Calculated properties

According to revPBE, RuFeCoSi (space group F-43m, no. 216) has a total spin moment per formula unit of 4.55 μB.
According to DFT-r2SCAN, B2 CoTi has a magnetic moment per formula unit of 0.90 μB.
According to DFT-PBEsol, Hf2ZrVO8 (space group Pmm2, no. 25) (remark: another spin order may be lower) has a magnetic moment of 1.00 μB/formula unit.
According to DFT-r2SCAN, Rh6CuGa5 (space group Cmmm, no. 65) has a total spin moment of 0.00 μB per formula unit.
According to BEEF-vdW, UNI (space group P4/nmm, no. 129) has a total spin moment of 2.00 μB/formula unit.
According to DFT-r2SCAN, BaCrRuH6 (space group P43) has a net magnetic moment of 0.00 μB per formula unit.
At the r2SCAN+rVV10 level, CoFCl (space group P2_1/m, no. 11) (remark: another spin order may be lower) shows a total magnetic moment of 3.0 μB per formula unit.
At the r2SCAN+rVV10 level, Tl2Co3S4 (space group Ibam, no. 72) shows a magnetic moment of 0.00 μB per formula unit.
According to DFT-r2SCAN, Pr2HfN2S2 (space group I4/mmm, no. 139) (remark: another spin order may be lower) has a net magnetic moment of 4.00 μB per formula unit.
According to r2SCAN+rVV10, ThPS (space group P4/nmm, no. 129) has a magnetic moment per formula unit of 0.00 μB.
According to DFT-r2SCAN, InAl3 (space group Pm-3m, no. 221) has a M_tot per f.u. of 0.00 μB.
According to r2SCAN+rVV10, C22H24CuN6O10 (space group P-1, no. 2) has a magnetic moment per formula unit of 1.00 μB.